First-principles data

With r2SCAN+rVV10, we obtain for a film of hexagonal YB2(10-11) on perovskite LaLuO3(100) (remark: this method failed a lab check: work of separation) an ideal work of separation (W_sep) of 1.55 J m⁻².
Calculations on R3c BaB2O4(11-20) on Fm-3m SrCl2(111) with r2SCAN+rVV10 yield an ideal work of separation (W_sep) of 0.60 J m⁻², a shortest interfacial contact distance of 2.42 Å and an interfacial dipole shift of -1.69 eV.
With r2SCAN+rVV10, we obtain for Fm-3m NaCl(100) on R-3m RbErS2(10-11) an ideal work of separation (W_sep) of 0.234 J m⁻², a shortest interfacial contact distance of 2.74 Å and an interfacial dipole shift of 0.584 eV.
With r2SCAN+rVV10, we obtain for P41212 SiO2(001) on C2/c BiVO4(010) an ideal work of separation (W_sep) of 2.22 J m⁻², a shortest interfacial contact distance of 1.68 Å and an interfacial dipole shift of 1.32 eV.
With r2SCAN+rVV10, we obtain for a film of cubic SrTl(110) on cubic AlP(110) (remark: this method failed a lab check: work of separation) an ideal work of separation (W_sep) of 1.33 J m⁻².
Calculations on a film of orthorhombic Cu2SnTe3(010) on orthorhombic GeAsSe(001) with r2SCAN+rVV10 (remark: this method failed a lab check: work of separation) yield an ideal work of separation (W_sep) of 0.206 J m⁻².
Calculations on a film of tetragonal Hf3Ge2(110) on fluorite CaF2(111) with r2SCAN+rVV10 (remark: this method failed a lab check: work of separation) yield an ideal work of separation (W_sep) of 1.01 J m⁻².
With r2SCAN+rVV10, we obtain for a film of TaN(10-10) [P-6m2] on orthorhombic CrB(010) an ideal work of separation (W_sep) of 4.80 J m⁻², a shortest interfacial contact distance of 1.90 Å and a contact potential V_c of 1.22 eV.